With DFT (r2SCAN), we obtain for Ti2NbAlC (P4/mmm) a shear modulus of 76.8 GPa, a Young's modulus of 201 GPa, a Poisson ratio of 0.31, a density of 5.09 g/cm³, a hydrostatic bulk modulus of 175 GPa and a universal anisotropy index of 1.9. Calculations on MoNi4Pt4 (I4/mmm) with DFT (r2SCAN) yield a shear modulus of 91.9 GPa, a Young's modulus of 244 GPa, a Poisson ratio of 0.33, a density of 15.3 g/cm³, a hydrostatic bulk modulus of 235 GPa and a universal anisotropy index of 0.41. Calculations on CaNi2Ga (R-3m) with DFT (r2SCAN) yield a shear modulus of 51.3 GPa, a Young's modulus of 132 GPa, a Poisson ratio of 0.29, a density of 6.14 g/cm³, a hydrostatic bulk modulus of 102 GPa and a universal anisotropy index of 0.14. Calculations on Cu2CdSnTe3S (Cm) with r2SCAN+rVV10 yield a shear modulus of 21.2 GPa, a Young's modulus of 56.4 GPa, a Poisson ratio of 0.33, a density of 5.88 g/cm³, a hydrostatic bulk modulus of 56.3 GPa and a universal anisotropy index of 0.83. Calculations on La2Rh7 (R-3m) with DFT (r2SCAN) yield a shear modulus of 56.2 GPa, a Young's modulus of 151 GPa, a Poisson ratio of 0.35, a density of 10.3 g/cm³, a hydrostatic bulk modulus of 165 GPa and a universal anisotropy index of 0.37. With DFT (r2SCAN), we obtain for Ti2Nb3Zn3 (Pmmm) a shear modulus of 52.7 GPa, a Young's modulus of 140 GPa, a Poisson ratio of 0.33, a density of 7.34 g/cm³, a hydrostatic bulk modulus of 139 GPa and a universal anisotropy index of 2.5. Calculations on TbPtGa (Pnma) with DFT (r2SCAN) yield a shear modulus of 33.2 GPa, a Young's modulus of 91.4 GPa, a Poisson ratio of 0.38, a density of 12 g/cm³, a hydrostatic bulk modulus of 121 GPa and a universal anisotropy index of 1.1. With DFT (r2SCAN), we obtain for YCdSnSbO7 (Imma) a shear modulus of 94 GPa and a Young's modulus of 240 GPa. Calculations on C14H11O4Rb (C2/c) with r2SCAN+rVV10 yield a shear modulus of 5.6 GPa, a Young's modulus of 14.9 GPa, a Poisson ratio of 0.32, a density of 1.79 g/cm³, a hydrostatic bulk modulus of 12.6 GPa and a universal anisotropy index of 4.8. With r2SCAN+rVV10, we obtain for Sc2AgAl (P4/mmm) a shear modulus of 41 GPa and a Young's modulus of 107 GPa. With DFT (r2SCAN), we obtain for 6H-perovskite Ba3TiIr2O9 a shear modulus of 66.2 GPa, a Young's modulus of 173 GPa, a Poisson ratio of 0.31, a density of 8.16 g/cm³, a hydrostatic bulk modulus of 151 GPa and a universal anisotropy index of 0.10. Calculations on YHfIrO6 (P-31c) with DFT (r2SCAN) yield a shear modulus of 66.9 GPa, a Young's modulus of 176 GPa, a Poisson ratio of 0.32, a density of 7.91 g/cm³, a hydrostatic bulk modulus of 155 GPa and a universal anisotropy index of 0.56. With DFT (r2SCAN), we obtain for Sr8ZnAl2 (C2/m) a shear modulus of 11.7 GPa, a Young's modulus of 29.0 GPa, a Poisson ratio of 0.24, a density of 3.10 g/cm³, a hydrostatic bulk modulus of 17.8 GPa and a universal anisotropy index of 0.92. Calculations on Pd6AlSe2 (I4mm) with DFT (r2SCAN) yield a shear modulus of 31.1 GPa, a Young's modulus of 85.9 GPa, a Poisson ratio of 0.38, a density of 8.96 g/cm³, a hydrostatic bulk modulus of 119 GPa and a universal anisotropy index of 0.56. With DFT (r2SCAN), we obtain for HfNiGe (F-43m) a shear modulus of 92.9 GPa, a Young's modulus of 233 GPa, a Poisson ratio of 0.25, a density of 10.4 g/cm³, a hydrostatic bulk modulus of 157 GPa and a universal anisotropy index of 0.01. Calculations on YScNi2Ga2 (P-3m1) with DFT (r2SCAN) yield a shear modulus of 43.6 GPa, a Young's modulus of 115 GPa, a Poisson ratio of 0.32, a density of 6.35 g/cm³, a hydrostatic bulk modulus of 100 GPa and a universal anisotropy index of 0.28. With DFT (r2SCAN), we obtain for Li8NbO6 (P-1) a shear modulus of 67.0 GPa, a Young's modulus of 166 GPa, a Poisson ratio of 0.24, a density of 3.13 g/cm³, a hydrostatic bulk modulus of 105 GPa and a universal anisotropy index of 0.46. With DFT (r2SCAN), we obtain for Y3IrGa3Ge2 (P-62m) a shear modulus of 64.6 GPa, a Young's modulus of 159 GPa, a Poisson ratio of 0.23, a density of 7.66 g/cm³, a hydrostatic bulk modulus of 98.2 GPa and a universal anisotropy index of 0.43. With DFT (r2SCAN), we obtain for Tl3RhO6 (R-3) a shear modulus of 45.0 GPa, a Young's modulus of 121 GPa, a Poisson ratio of 0.35, a density of 9.70 g/cm³, a hydrostatic bulk modulus of 131 GPa and a universal anisotropy index of 0.31. With DFT (r2SCAN), we obtain for BaPdGa (P213) a shear modulus of 9.5 GPa, a Young's modulus of 26.9 GPa, a Poisson ratio of 0.41, a density of 6.36 g/cm³, a hydrostatic bulk modulus of 49.1 GPa and a universal anisotropy index of 0.02. With r2SCAN+rVV10, we obtain for ordered In0.25Ga0.75S (P63/mmc) a shear modulus of 20 GPa and a Young's modulus of 50 GPa. Calculations on MgV4O8 (Pm) with r2SCAN+U yield a shear modulus of 64.8 GPa, a Young's modulus of 167 GPa, a Poisson ratio of 0.29, a density of 4.29 g/cm³, a hydrostatic bulk modulus of 116 GPa and a universal anisotropy index of 1.3. With DFT (r2SCAN), we obtain for Rb2BiWO4(PO4) (Ibca) a shear modulus of 19.8 GPa, a Young's modulus of 52.5 GPa, a Poisson ratio of 0.33, a density of 5.26 g/cm³, a hydrostatic bulk modulus of 49.9 GPa and a universal anisotropy index of 2.2. Calculations on MnFe14Ga (Cmmm) with DFT (r2SCAN) yield a shear modulus of 53 GPa.